Calculated properties

[GGA-PBEsol] Pb8S3SeTe4 (space group R-3m): unit cell volume (hexagonal axes, 48 atoms) = 1425 Å³
[r²SCAN] ZrTi2Pd4As4 (space group Pm): unit cell volume = 190.4 Å³, number of formula units Z = 1, volume per atom = 17.31 Å³
[MACE-MPA-0 (machine-learned potential)] Fe2CoCu (space group Cmmm): unit cell volume (8 atoms) = 93.51 Å³
[SevenNet-l3i5 (machine-learned potential)] HfO2 (space group C2/m): volume of the unit cell = 352.4 Å³, number of formula units Z = 8
[MACE-MPA-0 (machine-learned potential)] bcc Fe: unit cell volume = 23.80 Å³, number of atoms in the cell = 2
[r²SCAN] C15 TaV2 (space group Fd-3m): unit cell volume = 358.0 Å³, number of atoms in the cell = 24
[GGA-PBE] SmTmO2Cl2 (space group Pmma): unit-cell volume = 209.4 Å³, number of atoms in the cell = 12, volume per atom = 17.45 Å³
[r²SCAN] CrB-type NbB: volume of the conventional unit cell = 91.34 Å³, number of atoms in the cell = 8
[PET-OMat-S (machine-learned potential)] TbPtAs (space group F-43m): unit cell volume = 267.1 Å³, number of atoms in the cell = 12, volume per atom = 22.26 Å³
[WC] CoAuP (space group P4/nmm): unit-cell volume (6 atoms) = 82.66 Å³
[SevenNet-0 (machine-learned potential)] K2PdS2 (space group Cmc21): unit cell volume (Z = 4) = 508.3 Å³
[GGA-PBEsol] CdMnTe2 (space group Cm): unit-cell volume (Z = 2) = 253.7 Å³
[r²SCAN] CsCu3S2 (space group P-3m1): cell volume (6 atoms) = 163.7 Å³, volume per atom = 27.29 Å³
[PET-MAD-S 1.6 (machine-learned potential)] Rb2PbBrI3 (space group Immm): unit cell volume (Z = 2) = 689.0 Å³, volume per atom = 49.21 Å³
[PET-OMAD-S (machine-learned potential)] In2Se (space group C2/m): cell volume V (Z = 4) = 312.9 Å³
[r²SCAN] Cs3TlF6 (space group Fm-3m): conventional cell volume = 963.6 Å³, number of atoms in the cell = 40
[PET-OMAD-S (machine-learned potential)] In3PAsSb (space group Cm): volume of the conventional unit cell = 349.7 Å³, number of atoms in the cell = 12
[GFN1-xTB (tight binding)] Ge2Sn9C (space group P3m1): cell volume V = 351.5 Å³, number of formula units Z = 1, volume per atom = 29.29 Å³
[r²SCAN] ScNiMg (space group P-62m): cell volume (9 atoms) = 157.6 Å³, volume per atom = 17.51 Å³
[r²SCAN+D3(BJ)-ATM] HgZn3OTe3 (space group R3m): unit cell volume (hexagonal axes, Z = 3) = 609.2 Å³
[r²SCAN+rVV10] PbSnS2 (space group Pmc2_1): cell volume (Z = 2) = 201.7 Å³
[r²SCAN] W2IrRh (space group P4/mmm): unit-cell volume = 59.05 Å³, number of atoms in the cell = 4
[MACE-MPA-0 (machine-learned potential)] Mn2Ag2AsS6 (space group C2/c): cell volume V = 879.1 Å³, number of atoms in the cell = 44
[GGA-PBEsol] KNaTl2Cl8 (space group I-4): unit-cell volume (24 atoms) = 674.6 Å³